Calculated properties

Formula, Symmetry, Method, Result
Ge9Si2C, P3m1, MACE-MPA-0 (machine-learned potential), unit cell volume 253.4 Å³; number of atoms in the cell 12; volume per atom 21.11 Å³
orthorhombic Ca3Fe2CuO8, Pmmm, CHGNet 0.3.0 (machine-learned potential), unit cell volume (Z = 1) 167.9 Å³
monoclinic (HF)2(NF3), Cm, r²SCAN+D3, unit cell volume 213.8 Å³; number of formula units Z 2
CaIrReO6, P21, r²SCAN+rVV10, unit cell volume 214.6 Å³; number of atoms in the cell 18